Simulation summary

Task: estimate the DFT (r2SCAN) result for LiSr3PtO6 in R-3c.
Answer: volume magnetization μ_0M 0.078 T and spin polarization at E_F -95 %

Q: What does DFT (r2SCAN) give for monoclinic Sc-Zr-Ga-Al compound ScZrGaAl in P2/m?
A: The ⟨q_Bader⟩(Sc) is 1.27 e, the ⟨q_Bader⟩(Zr) is 0.86 e, the ⟨q_Bader⟩(Ga) is -1.23 e and the ⟨q_Bader⟩(Al) is -0.89 e.

Task: estimate the DFT (r2SCAN) result for trigonal lanthanum niobium oxide LaNb7O19 in P321.
Answer: ordinary index of refraction n_o (E ⊥ c) 2.407 and refractive index n_c (E ∥ c) 2.441

Q: What does r2SCAN+U give for monoclinic barium cobalt fluoride BaCoF4 in Cc?
A: The formation energy from the elements is -3.3 eV per atom.

Task: estimate the DFT (LDA) result for tetragonal ordered In0.4Al0.6P in I-4m2 (under 3 GPa).
Answer: minimum optical phonon frequency ω_min at the Γ point (imaginary modes negative) 53.64 1/cm

Task: estimate the DFT (r2SCAN) result for cubic La-Ru-Zn compound La5Ru3Zn2 in I2_13.
Answer: second-order elastic constant C11 109 GPa, second-order elastic constant C12 55.4 GPa and second-order elastic constant C44 15.2 GPa

Task: estimate the DFT-PBEsol result for K2LiGaF6 in Fm-3m (at 7.5 GPa).
Answer: volume per atom 11 Å³/atom

Task: estimate the DFT (r2SCAN) result for monoclinic iridium vanadium oxide IrVO5 in C2/c.
Answer: net magnetization 0.0 μ_B/atom

Q: What does r2SCAN+rVV10 give for orthorhombic AgAsSe in Pnma?
A: The formation energy from the elements is -0.1 eV per atom.

Q: What does r2SCAN+U give for low-temperature tetragonal Pr2NiO4 (evaluated at temperature T = 300 K)?
A: The cubic anharmonicity of the forces at classical thermal amplitudes as a percentage of the harmonic term is 15, the four-phonon percentage of the total scattering rate of heat-carrying phonons is 9 and the percentage of lattice thermal conductivity from wave-like tunnelling is 19.

Q: What does DFT (r2SCAN) give for Ba2Au4Zn3Ge in P-4m2?
A: The number of 5p electrons per barium atom in filled states is 6.0, the barium 5p band centre (filled states only, Fermi level at zero) is -13.72 eV, the number of 5d electrons per gold atom in filled states is 9.8, the gold 5d band centre (filled states only, Fermi level at zero) is -4.80 eV, the number of 3d electrons per zinc atom in filled states is 10 and the zinc 3d band centre (filled states only, Fermi level at zero) is -7.54 eV.

Q: What does hybrid DFT (HSE06) give for CaCdO2 in P4/mmm?
A: The electron Fermi-surface complexity factor calculated with the HSE06 hybrid functional is 1, the effective mass m* of electrons along the axis of smallest mass from the HSE06 hybrid functional is 0.23 m0, the maximum eigenvalue of the electron effective mass tensor at the HSE06 level is 0.23 m0, the assured HSE06 conduction-band complexity factor is 1, the assured DOS mass m_d* for electrons from HSE06 is 0.23 m0 and the HSE06 minimum same-k energy spacing from the lowest conduction band to the next near the conduction band minimum (up to 5 eV) is 3.95 eV.